First-principles data

Within DFT (PBE), HfN3Ti2 (I4/mmm, tetragonal) is found to have a density of states within about 0.2 eV of the Fermi level of 0.373 states/eV per atom, a shear modulus (Hill average) of 168.8 GPa, a Young's modulus (Hill average) of 416.9 GPa, an elastic constant C11 of 503.9 GPa, an elastic constant C12 of 196.2 GPa and an elastic constant C13 of 112.8 GPa.
AcF3 (P63/mmc, hexagonal) was studied in DD-r²SCANH with spin-orbit coupling, where its excess of the least direct gap over the band gap by DD-r2SCANH equals 0.00 eV.
Within WC, LiSe2Y (R-3m, rhombohedral) is found to have an electron effective mass of 0.40 m_e.
half-Heusler ScNiBi (F-43m) was studied in DFT (r2SCAN), where its magnetic moment equals 0.00 μB/atom.
Within r²SCAN+U+rVV10, Br4CuMn (P2/c, monoclinic) is found to have a magnetic moment of 0.67 μB/atom.
Within MACE-MPA-0 (machine-learned potential), CHfN2Zr2 (I4/mmm, tetragonal) is found to have a lowest optical phonon at the zone centre (negative if imaginary) of 136.3 cm⁻¹.
Within DFT (r2SCAN), CaMgSi2Zn2 (P-6m2, hexagonal) is found to have a resistivity at 300 K of a square wire 8 nm wide in r2SCAN of 53.6 μΩ cm.
Al2NP (R3m, rhombohedral) was studied in WC, where its computed band gap equals 0.00 eV.
FeNd2O5Ra (I4/mcm, tetragonal) was studied in DFT (r2SCAN) (remark: 4f moments left out; the magnetic order is undecided), where its magnetic moment equals 0.44 μB/atom.
GePb (P63/mmc, hexagonal) (at 4.5 GPa) was studied in PET-OMAD-S (machine-learned potential), where its volume equals 24.2 Å³/atom.
Ag2Se (R-3, rhombohedral) was studied in hybrid DFT (HSE06), where its computed band gap equals 2.50 eV. As measured, Ag2Se (β) has a band gap of 0.07 eV.
Within WC, N3Na (R-3m, rhombohedral) (initialized in the R-3m phase) is found to have a hole mass (harmonic mean over directions) of 2.279 m_e.